First-principles data

Ru3Sn2Ta2 (space group R3m), temp. 600 K by DFT-r2SCAN → phonon thermal conductivity 5.2 W/m·K, isotopically pure lattice thermal conductivity 5.3 W/m·K, lattice thermal conductivity κ_L for 100 nm grains 3.8 W/m·K, lattice component of thermal diffusivity 2.2 mm²/s, isochoric heat capacity per unit volume 2.34 MJ/(m³ K), heat-capacity-weighted anharmonic linewidth (% of frequency) 1.2
Se3Sn2 (space group Cc), temp. 300 K by r2SCAN+rVV10 → κ_L along a 0.65 W/m·K, lattice thermal conductivity κ_l in the b direction 0.38 W/m·K, c-axis phonon thermal conductivity k_ph 0.83 W/m·K
LaBiO4 (space group C2/c), at 300 K by DFT-r2SCAN → phonon thermal conductivity 4.4 W/m·K, isotopically pure lattice thermal conductivity 4.4 W/m·K, lattice thermal conductivity κ_L for 100 nm grains 3.1 W/m·K, lattice component of thermal diffusivity 1.9 mm²/s, isochoric heat capacity per unit volume 2.29 MJ/(m³ K), heat-capacity-weighted anharmonic linewidth (% of frequency) 2.4
AsS3Y (space group Ama2), temp. 600 K by r2SCAN+rVV10 → phonon thermal conductivity 0.74 W/m·K, isotopically pure lattice thermal conductivity 0.74 W/m·K, lattice thermal conductivity κ_L for 100 nm grains 0.68 W/m·K, lattice component of thermal diffusivity 0.49 mm²/s, isochoric heat capacity per unit volume 1.51 MJ/(m³ K), heat-capacity-weighted anharmonic linewidth (% of frequency) 7.9
BiCrO6W (space group P42nm), temp. 600 K by r2SCAN+U → κ_L along a 2.5 W/m·K, lattice thermal conductivity κ_l in the b direction 2.5 W/m·K, c-axis phonon thermal conductivity k_ph 1.9 W/m·K
CrO4Zn (space group Cmcm), temp. 600 K by DFT-r2SCAN → κ_L along a 3.2 W/m·K, lattice thermal conductivity κ_l in the b direction 2.1 W/m·K, c-axis phonon thermal conductivity k_ph 2.0 W/m·K
Mg3O6Ru (space group R-3), temp. 300 K by DFT-r2SCAN (remark: metallic, and in good metals electrons carry most of the heat; the lattice part leaves out scattering by electrons, so may be too high) → κ_L along a 3.5 W/m·K, lattice thermal conductivity κ_l in the b direction 3.5 W/m·K, c-axis phonon thermal conductivity k_ph 3.0 W/m·K
B2O8Si2Sr (space group Pnma), temp. 600 K by DFT-r2SCAN → phonon thermal conductivity 3.2 W/m·K, isotopically pure lattice thermal conductivity 3.3 W/m·K, lattice thermal conductivity κ_L for 100 nm grains 2.8 W/m·K, lattice component of thermal diffusivity 1.0 mm²/s, isochoric heat capacity per unit volume 3.09 MJ/(m³ K), heat-capacity-weighted anharmonic linewidth (% of frequency) 2.6
AgC4O12Zn3 (space group C2), temp. 600 K by DFT-r2SCAN → κ_L along a 1.4 W/m·K, lattice thermal conductivity κ_l in the b direction 1.3 W/m·K, c-axis phonon thermal conductivity k_ph 1.6 W/m·K
Ca4Si2O7F2 (space group P21/c), at 300 K by DFT-r2SCAN → κ_L along a 1.7 W/m·K, lattice thermal conductivity κ_l in the b direction 1.5 W/m·K, c-axis phonon thermal conductivity k_ph 1.6 W/m·K
La4NiCo3O12 (space group P-1), at 300 K by r2SCAN+U → κ_L along a 4.1 W/m·K, lattice thermal conductivity κ_l in the b direction 4.2 W/m·K, c-axis phonon thermal conductivity k_ph 3.0 W/m·K
GdPS (space group Pnma), at 600 K by DFT-r2SCAN → phonon thermal conductivity 3.1 W/m·K, isotopically pure lattice thermal conductivity 3.1 W/m·K, lattice thermal conductivity κ_L for 100 nm grains 2.4 W/m·K, lattice component of thermal diffusivity 1.6 mm²/s, isochoric heat capacity per unit volume 1.96 MJ/(m³ K), heat-capacity-weighted anharmonic linewidth (% of frequency) 2.1